1. NbReSi2 [Pbam]: DFT (r2SCAN) conventional cell volume 707.0 Å³, number of atoms in the cell 48
2. HfO2 [P3121]: DFT-PBEsol volume of the unit cell (Z = 3) 218.4 Å³
3. CrMoO6 [P4mm]: DFT-PBE (remark: doubtful: it relaxed to a cell whose proportions differ from the given one's by over 8%) unit-cell volume 119.3 Å³, number of atoms in the cell 8
4. Li2InAlSeS3 [Cm]: hybrid DFT (HSE06) volume of the unit cell 349.2 Å³, number of formula units Z 2
5. Mn2SSe [C222]: DFT-PBE conventional cell volume 178.9 Å³, number of formula units Z 2
6. FeAlF6 [Fm-3m]: DFT (r2SCAN) unit cell volume (Z = 4) 414.4 Å³, volume per atom 12.95 Å³
7. Ti4Nb2Ga2C5 [P-3m1]: DFT (r2SCAN) volume of the unit cell 160.0 Å³, number of atoms in the cell 13
8. Hg3RbNa2BiAs [P3m1]: DFT-PBEsol cell volume (Z = 1) 240.2 Å³
9. CsAuZrF6 [C2]: BEEF-vdW (remark: doubtful: it relaxed to a cell whose proportions differ from the given one's by over 8%) volume of the conventional unit cell 419.9 Å³, number of atoms in the cell 18
10. HfCoP [Pnma]: DFT (r2SCAN) unit cell volume 160.7 Å³, number of formula units Z 4
11. Ni2SiO4 [Fd-3m]: r2SCAN+U+rVV10 volume of the unit cell (Z = 8) 519.1 Å³
12. LiAs3O4Br2 [Pc]: r2SCAN+rVV10 unit cell volume 346.2 Å³, number of formula units Z 2
13. PtAuAg2Zn4 [Pmmm]: PET-OMat-S (machine-learned potential) (remark: doubtful: it relaxed to a cell whose proportions differ from the given one's by over 8%) volume of the unit cell 126.6 Å³, number of atoms in the cell 8, volume per atom 15.82 Å³
14. LiO3 [Imm2]: BLYP unit cell volume 82.43 Å³, number of atoms in the cell 8
15. TaNbS2 [P-6m2]: DFT (r2SCAN) unit cell volume 61.96 Å³, number of formula units Z 1
16. MgCa2F6 [P-31m]: r2SCAN+rVV10 unit-cell volume 119.2 Å³, number of formula units Z 1, volume per atom 13.24 Å³
17. Ca4NSbTe [Cmcm]: DFT-PBEsol unit cell volume 707.8 Å³, number of formula units Z 4
18. Mo3CoB3 [Cmcm]: DFT (r2SCAN) unit cell volume (28 atoms) 285.0 Å³
19. RuRh2Co [R-3m]: DFT (r2SCAN) volume of the unit cell (hexagonal axes) 157.3 Å³, number of formula units Z 3
20. ScNiTiSi2 [C2/m]: DFT (r2SCAN) volume of the unit cell 298.4 Å³, number of atoms in the cell 20, volume per atom 14.92 Å³
21. TlLiHgTe2 [I-4m2]: PET-MAD-S 1.6 (machine-learned potential) unit cell volume (10 atoms) 303.2 Å³
22. KHCO3 [P-1]: MACE-MPA-0 (machine-learned potential) cell volume (12 atoms) 161.5 Å³, volume per atom 13.46 Å³
23. Sc3IrO6 [R-3]: DFT (r2SCAN) unit cell volume (hexagonal axes) 710.4 Å³, number of formula units Z 6
24. CaAuMnSi2 [I-4m2]: DFT-PBEsol unit cell volume (Z = 2) 173.6 Å³